crystal  space group  functional  remark  E$_{f}$ [eV per atom]  expt.
ZnSe (zinc monoselenide)  -  PET-MAD (a learned potential that was trained on r2SCAN), at its own relaxed structure and not DFT's  -  -0.87  formation enthalpy = -163 kJ/mol, or -0.846 eV/atom
orthorhombic C$_{5}$H$_{5}$BrClN  No. 29  r2SCAN+rVV10  -  -0.12  -
trigonal ordered Mo$_{0.5}$W$_{0.5}$SiC$_{2}$  No. 156  RPA@r2SCAN  -  0.21  -
monoclinic Ge$_{2}$ZrSnO$_{6}$  No. 6  r2SCAN  -  -2.07  -
Sr3GaSb  C2/m  r2SCAN+rVV10  -  -0.74  -
tetragonal ZnAg$_{2}$SiTe$_{4}$  No. 82  PBEsol  -  -0.13  -
tetragonal Au$_{5}$TiAs  No. 123  optPBE-vdW  doubtful: it includes the strain energy of another functional's geometry  -0.03  -
dimorphite (tetraarsenic trisulfide)  No. 62  r2SCAN+rVV10  -  -0.12  -
rhombohedral Ga$_{2}$Fe$_{2}$V$_{3}$  No. 166  r2SCAN  -  -0.16  -
triclinic C$_{7}$H$_{3}$AsF$_{8}$N$_{4}$S$_{3}$  No. 2  r2SCAN+rVV10  -  -0.68  -
monoclinic Mn(IO$_{3}$)$_{2}$ (manganese iodate)  No. 4  r2SCAN+U  -  -0.84  Mn(IO3)2 (phase not stated): formation enthalpy = -161.3 kcal/mol (298 K, solubility versus temperature)
MgTi2Se4  C2/m  r2SCAN  -  -1.38  -